Computed values

formula & space group & theory & net magnetic moment μ [μB per atom] \\
\hline
FeWO$_{4}$Cl & P4/nmm & r²SCAN+U+rVV10 & 0.00 \\
Rb$_{2}$MnU$_{2}$S$_{6}$ & C2/m & r²SCAN+rVV10 & 0.82 \\
α-Zr(SO$_{4}$)$_{2}$ & - & r2SCAN & 0.00 \\
β-PtO$_{2}$ & - & r²SCAN+U & 0.00 \\